We ran r2SCAN+U on CuMn₂CrO₆ (P1) and found that its copper electric field gradient (V_zz) is -18.6 ×10²¹ V/m², its η of the EFG at Cu is 0.22, its magnitude of e²qQ/h at the Cu site is 98.8 MHz, its highest ν_NQR(Cu) is 49.8 MHz, its chromium electric field gradient (V_zz) is 1.01 ×10²¹ V/m² and its η of the EFG at Cr is 0.95. We ran r2SCAN+rVV10 on C14H13NO5 (P-1) and found that its nitrogen electric field gradient (V_zz) is -2.54 ×10²¹ V/m², its η of the EFG at N is 0.13, its magnitude of e²qQ/h at the N site is 1.25 MHz and its highest ν_NQR(N) is 0.982 MHz. When RbPu4O12 (P-1) is calculated with r2SCAN+U, the rubidium electric field gradient (V_zz) is 2.78 ×10²¹ V/m², the η of the EFG at Rb is 0.78, the magnitude of e²qQ/h at the Rb site is 8.98 MHz and the highest ν_NQR(Rb) is 4.92 MHz. When YRu₂IrB (P4/mmm) is calculated with r2SCAN, the yttrium electric field gradient (V_zz) is 1.51 ×10²¹ V/m², the η of the EFG at Y is 0.00, the ruthenium electric field gradient (V_zz) is -10.2 ×10²¹ V/m², the magnitude of e²qQ/h at the Ru site is 113 MHz and the highest ν_NQR(Ru) is 33.9 MHz. We ran r2SCAN on Ti₆Pd₅Sb (Cmmm) and found that its antimony electric field gradient (V_zz) is -15.0 ×10²¹ V/m², its η of the EFG at Sb is 0.11, its magnitude of e²qQ/h at the Sb site is 197 MHz and its highest ν_NQR(Sb) is 59.1 MHz. When wurtzite InSb is calculated with r2SCAN+rVV10, the indium electric field gradient (V_zz) is 0.46 ×10²¹ V/m², the η of the EFG at In is 0.00, the magnitude of e²qQ/h at the In site is 8.61 MHz, the highest ν_NQR(In) is 1.43 MHz, the antimony electric field gradient (V_zz) is 1.43 ×10²¹ V/m² and the η of the EFG at Sb is 0.00. We ran r2SCAN+rVV10 on Ge3As2P (C2/m) and found that its phosphorus electric field gradient (V_zz) is -5.84 ×10²¹ V/m² and its η of the EFG at P is 0.07. We ran r2SCAN on RbRa₂IO₆ (R3̄) and found that its rubidium electric field gradient (V_zz) is 3.46 ×10²¹ V/m², its η of the EFG at Rb is 0.00, its magnitude of e²qQ/h at the Rb site is 11.2 MHz, its highest ν_NQR(Rb) is 5.58 MHz, its radium electric field gradient (V_zz) is 8.28 ×10²¹ V/m² and its η of the EFG at Ra is 0.00. When C₁₇H₁₇NO (P2₁) is calculated with r2SCAN+rVV10, the oxygen electric field gradient (V_zz) is -13.5 ×10²¹ V/m², the η of the EFG at O is 0.58, the magnitude of e²qQ/h at the O site is 8.33 MHz, the highest ν_NQR(O) is 2.36 MHz, the nitrogen electric field gradient (V_zz) is -7.12 ×10²¹ V/m² and the η of the EFG at N is 0.42. When CaMo3(BO3)4 (C2) is calculated with r2SCAN+U, the calcium electric field gradient (V_zz) is -2.65 ×10²¹ V/m², the η of the EFG at Ca is 0.78, the magnitude of e²qQ/h at the Ca site is 2.61 MHz and the highest ν_NQR(Ca) is 0.524 MHz. When FeCoGe₄ (Cmmm) is calculated with r2SCAN, the iron electric field gradient (V_zz) is 0.86 ×10²¹ V/m², the η of the EFG at Fe is 0.19, the cobalt electric field gradient (V_zz) is 5.38 ×10²¹ V/m², the η of the EFG at Co is 0.09, the magnitude of e²qQ/h at the Co site is 54.6 MHz and the highest ν_NQR(Co) is 11.7 MHz. When C₂H₁₂F₆N₂Si (C2/c) is calculated with r2SCAN+rVV10, the carbon electric field gradient (V_zz) is 4.02 ×10²¹ V/m² and the η of the EFG at C is 0.01. We ran r2SCAN on Rh2CuAl4 (P4/mmm) and found that its copper electric field gradient (V_zz) is 0.30 ×10²¹ V/m², its η of the EFG at Cu is 0.00, its magnitude of e²qQ/h at the Cu site is 1.61 MHz, its highest ν_NQR(Cu) is 0.807 MHz, its aluminum electric field gradient (V_zz) is 1.01 ×10²¹ V/m² and its η of the EFG at Al is 0.66. When CaYAuGa (P4mm) is calculated with r2SCAN, the calcium electric field gradient (V_zz) is -0.71 ×10²¹ V/m², the η of the EFG at Ca is 0.00, the magnitude of e²qQ/h at the Ca site is 0.698 MHz, the highest ν_NQR(Ca) is 0.150 MHz, the yttrium electric field gradient (V_zz) is 2.08 ×10²¹ V/m² and the η of the EFG at Y is 0.00. We ran r2SCAN on Y3NiAl5 (P-62m) and found that its yttrium electric field gradient (V_zz) is -4.69 ×10²¹ V/m², its η of the EFG at Y is 0.28, its nickel electric field gradient (V_zz) is 2.06 ×10²¹ V/m², its η of the EFG at Ni is 0.00, its magnitude of e²qQ/h at the Ni site is 8.08 MHz and its highest ν_NQR(Ni) is 4.04 MHz. We ran r2SCAN on CuInHfS3 (P21/m) and found that its copper electric field gradient (V_zz) is 1.90 ×10²¹ V/m², its η of the EFG at Cu is 0.18, its magnitude of e²qQ/h at the Cu site is 10.1 MHz, its highest ν_NQR(Cu) is 5.07 MHz, its indium electric field gradient (V_zz) is 2.40 ×10²¹ V/m² and its η of the EFG at In is 0.94. We ran r2SCAN on AgNbMoO₆ (P3̄1c) and found that its silver electric field gradient (V_zz) is 1.27 ×10²¹ V/m², its η of the EFG at Ag is 0.00, its niobium electric field gradient (V_zz) is 1.07 ×10²¹ V/m², its η of the EFG at Nb is 0.00, its magnitude of e²qQ/h at the Nb site is 8.28 MHz and its highest ν_NQR(Nb) is 1.38 MHz. When LaNiAg (Cmcm) is calculated with r2SCAN, the lanthanum electric field gradient (V_zz) is 3.62 ×10²¹ V/m², the η of the EFG at La is 0.21, the magnitude of e²qQ/h at the La site is 18.0 MHz, the highest ν_NQR(La) is 3.85 MHz, the nickel electric field gradient (V_zz) is 5.26 ×10²¹ V/m² and the η of the EFG at Ni is 0.48. We ran r2SCAN on BaCu₆Sn₂ (P4/mmm) and found that its barium electric field gradient (V_zz) is -0.25 ×10²¹ V/m², its η of the EFG at Ba is 0.00, its magnitude of e²qQ/h at the Ba site is 1.44 MHz, its highest ν_NQR(Ba) is 0.721 MHz, its tin electric field gradient (V_zz) is 11.2 ×10²¹ V/m² and its η of the EFG at Sn is 0.00. When Gd₃Cu₄Sn₄ (Immm) is calculated with r2SCAN, the copper electric field gradient (V_zz) is -1.81 ×10²¹ V/m², the η of the EFG at Cu is 0.66, the magnitude of e²qQ/h at the Cu site is 9.62 MHz and the highest ν_NQR(Cu) is 5.15 MHz. We ran r2SCAN+rVV10 on Cs₂RhBr₆ (Fm3̄m) and found that its cesium electric field gradient (V_zz) is 1.33 ×10²¹ V/m², its η of the EFG at Cs is 0.00, its magnitude of e²qQ/h at the Cs site is 0.110 MHz, its highest ν_NQR(Cs) is 0.024 MHz, its rhodium electric field gradient (V_zz) is 15.5 ×10²¹ V/m² and its η of the EFG at Rh is 0.00. We ran r2SCAN on Mg₁₆GaAl₁₂ (R3m) and found that its gallium electric field gradient (V_zz) is -3.04 ×10²¹ V/m², its η of the EFG at Ga is 0.00, its magnitude of e²qQ/h at the Ga site is 12.6 MHz and its highest ν_NQR(Ga) is 6.28 MHz. When Ba₅Cu₂In (I4/mcm) is calculated with r2SCAN, the copper electric field gradient (V_zz) is 2.89 ×10²¹ V/m², the η of the EFG at Cu is 0.93, the magnitude of e²qQ/h at the Cu site is 15.4 MHz, the highest ν_NQR(Cu) is 8.74 MHz, the indium electric field gradient (V_zz) is -1.81 ×10²¹ V/m² and the η of the EFG at In is 0.00. We ran r2SCAN on LaScMgGe₂ (I4̄m2) and found that its lanthanum electric field gradient (V_zz) is 0.72 ×10²¹ V/m², its η of the EFG at La is 0.00, its magnitude of e²qQ/h at the La site is 3.60 MHz, its highest ν_NQR(La) is 0.772 MHz, its scandium electric field gradient (V_zz) is -1.68 ×10²¹ V/m² and its η of the EFG at Sc is 0.00.